| Crystal | Symmetry | Case | Functional | Remark | Result |
|---|---|---|---|---|---|
| SmTbCF2 | P3m1 | - | DFT (r2SCAN) | - | ΔEf -2.7 eV atom⁻¹ |
| orthorhombic RbNpNbO₆ | Imma | - | DFT (r2SCAN) | - | volume per atom 17 Å^3/atom |
| monoclinic LaAgC | C2/m | - | DFT (r2SCAN) | metallic, and in good metals electrons carry most of the heat | bulk/shear modulus ratio 3.18; longitudinal elastic wave velocity (vl) 3.70 km/s; transverse sound velocity 1.74 km/s; average acoustic velocity 1.96 km/s; Debye temp. 212 K; minimum lattice thermal conductivity 0.53 W m-1 K-1 |
| In0.375Ga0.625As/In0.5625Al0.4375As0.4375P0.5625 on GaAs0.5625Sb0.4375(110) | - | - | HSE06 + spin-orbit coupling | - | CBM of In₀.₅₆₂₅Al₀.₄₃₇₅As₀.₄₃₇₅P₀.₅₆₂₅ relative to In₀.₃₇₅Ga₀.₆₂₅As 0.583 eV; VBM of In₀.₃₇₅Ga₀.₆₂₅As relative to In₀.₅₆₂₅Al₀.₄₃₇₅As₀.₄₃₇₅P₀.₅₆₂₅ 0.443 eV; calculated energy gap of In₀.₃₇₅Ga₀.₆₂₅As 0.665 eV; calculated energy gap of In₀.₅₆₂₅Al₀.₄₃₇₅As₀.₄₃₇₅P₀.₅₆₂₅ 1.690 eV |
| orthorhombic MgGaF₅ | C222₁ | - | DFT (r2SCAN) | - | calculated E_gap 6.8 eV |
| monoclinic La₅V₂O₁₂ | C2 | - | r²SCAN+U shifted to the HSE06 gap | - | c-axis refractive index at 589 nm 2.06; real part of the refractive index for E ∥ b at 589 nm 2.11; RI (589 nm, ⊥ bc plane) 2.21 |
| monoclinic C₆H₄HgN₄S₂ | C2/c | - | r²SCAN+rVV10 | - | ⟨q_Bader⟩(Hg) 0.91 e; ⟨q_Bader⟩(C) 0.56 e; ⟨q_Bader⟩(N) -1.31 e; ⟨q_Bader⟩(H) 0.12 e; ⟨q_Bader⟩(S) 0.25 e |
| rhombohedral Tl₂CaGeBr₆ | R3 | - | r²SCAN+rVV10 | - | distance to the convex hull 55 meV/atom; cohesive energy of the solid 3.20 eV atom⁻¹; mass per unit volume 5.07 g/cm³; ΔHf (incl. SOC) -1.174 eV atom⁻¹ |
| monoclinic ammonium lanthanum sulfate | P2₁/m | conduction-band electrons | r²SCAN + spin-orbit coupling | The electrons are so heavy that they may hop rather than move in bands, which the calculation assumes | S at carrier concentration 1e+18 cm⁻³ and T = 600 K -871 μV K⁻¹; S at carrier concentration 1e+19 cm⁻³ and T = 600 K -673 μV K⁻¹; S at carrier concentration 1e+20 cm⁻³ and T = 600 K -474 μV K⁻¹; S at carrier concentration 1e+21 cm⁻³ and T = 600 K -274 μV K⁻¹ |
| orthorhombic YWN₃ | Ama2 | - | DFT (r2SCAN) | - | electron effective mass along [100] 0.53 m_e; effective mass of electrons along the crystallographic c axis 0.65 m_e |
| cubic MnCoIrSi | F4̄3m | double counting: fixed, kelvin: 1200 | PBEsol+DMFT at 1200 K with a fixed double counting | - | magnetic-ion contribution to the states at the poorer edge of the DMFT gap (0 if there is no gap or a wide band sets it) 0.00 % |
| tetragonal lithium aluminum disulfide | I4̄2d | - | TASK | - | calculated smallest valence-to-conduction band gap at the same k-point 5.146 eV |
| 2H-molybdenum disulfide | P6₃/mmc | at 300 K | r²SCAN+rVV10 | - | phonon frequency below which 50% of the heat is carried 105 cm⁻¹; phonon frequency below which 90% of the heat is carried 167 cm⁻¹ |
| cubic Cu₂CoO₄ | Fd3̄m | - | r²SCAN+U | - | bulk elastic modulus 185 GPa |
| alpha-quartz SiO2 | P3221 | N on O's site next to interstitial H | PBE0 | N_O–H_i(-2) is lower with its parts further apart | Eb (N_O⁻ + Hᵢ⁻ -> (N_O–Hᵢ)²⁻, positive means attraction) -0.93 eV |
| hexagonal Dy₃NiGaSe₇ | P6₃ | at 300 K | DFT (r2SCAN) | - | phonon frequency below which 50% of the heat is carried 28 cm⁻¹; phonon frequency below which 90% of the heat is carried 71 cm⁻¹ |